{"compound": "dititanium carbide", "space_group": "P-3m1, #164", "system": "neutral carbon vacancy defect (VC), 27-atom cell", "method": "HSE06", "density of states within about 0.4 eV of the Fermi energy [states/eV per atom]": 0.569}
{"compound": "Sc3Rh4Ga", "space_group": "R-3m, #166", "system": "neutral gallium vacancy defect (VGa), 32-atom cell", "method": "PBEsol", "density of states within about 0.4 eV of the Fermi energy [states/eV per atom]": 0.320}
{"compound": "Ru2Co3Si10", "space_group": "R-3m, #166", "system": "at 10 GPa", "method": "PBEsol", "density of states within about 0.4 eV of the Fermi energy [states/eV per atom]": 0.334}
{"compound": "Pd9NiSn2", "space_group": "P4/mmm", "system": "Pb substituting for Sn, 1 in 4", "method": "HISS", "density of states within about 0.4 eV of the Fermi energy [states/eV per atom]": 0.291, "spin polarization around the Fermi energy [%]": -14.13}
{"compound": "AgCo3CuAl3", "space_group": "P4mm, #99", "method": "LDA", "density of states within about 0.4 eV of the Fermi energy [states/eV per atom]": 0.799, "spin polarization around the Fermi energy [%]": -48.94, "maximum atom-resolved spin moment [μB]": 1.535}
{"compound": "CaAlSi", "space_group": "I41md, #109", "system": "germanium on the silicon site (GeSi), 1 in 10", "method": "optB88-vdW", "density of states within about 0.4 eV of the Fermi energy [states/eV per atom]": 0.356}
{"compound": "La2Rh3Ge", "space_group": "P63/mmc, #194", "method": "vdW-DF2", "density of states within about 0.4 eV of the Fermi energy [states/eV per atom]": 0.680}
{"compound": "Cr3CN", "space_group": "Cmcm", "method": "HSE06", "density of states within about 0.4 eV of the Fermi energy [states/eV per atom]": 0.591}
{"compound": "BaSrCa2Pt", "space_group": "P4/mmm, #123", "method": "rev-vdW-DF2", "density of states within about 0.4 eV of the Fermi energy [states/eV per atom]": 0.814}
{"compound": "BiInAs2", "space_group": "R3m, #160", "method": "mTASK", "density of states within about 0.4 eV of the Fermi energy [states/eV per atom]": 0.373}
{"compound": "YSc3Al4Pb4", "space_group": "Cm", "method": "r2SCAN", "density of states within about 0.4 eV of the Fermi energy [states/eV per atom]": 0.408}
{"compound": "MoGe2", "space_group": "Pnma", "method": "SOGGA", "density of states within about 0.4 eV of the Fermi energy [states/eV per atom]": 0.158}